CuAuIn<sub>2</sub>Se<sub>4</sub> (space group I-42m); r2SCAN+rVV10; n(Cu 3d) per atom summed over filled states 9.8; barycentre of the filled part of the Cu 3d band referenced to the Fermi energy -1.96 eV; n(Au 5d) per atom summed over filled states 9.7; barycentre of the filled part of the Au 5d band referenced to the Fermi energy -3.46 eV; n(In 5s) per atom summed over filled states 1.1; barycentre of the filled part of the In 5s band referenced to the Fermi energy -6.65 eV
Cs2CoF4 (space group I4/mmm); r2SCAN+U; n(Cs 5p) per atom summed over filled states 5.9; occupied Cs 5p band center relative to the valence band maximum -6.74 eV; n(Co 3d) per atom summed over filled states 7.1; occupied Co 3d band center relative to the valence band maximum -2.21 eV; n(F 2p) per atom summed over filled states 5.8; occupied F 2p band center relative to the valence band maximum -3.09 eV
La2CuAl2 (space group C2/m); r²SCAN; n(Al 3p) per atom summed over filled states 2.2; barycentre of the filled part of the Al 3p band referenced to the Fermi energy -1.88 eV
Fe<sub>14</sub>GaGe (space group Cmmm); r²SCAN; n(Fe 3d) per atom summed over filled states 6.8; barycentre of the filled part of the Fe 3d band referenced to the Fermi energy -2.49 eV; n(Ga 4s) per atom summed over filled states 1.3; barycentre of the filled part of the Ga 4s band referenced to the Fermi energy -7.66 eV; n(Ga 4p) per atom summed over filled states 2.8; barycentre of the filled part of the Ga 4p band referenced to the Fermi energy -4.08 eV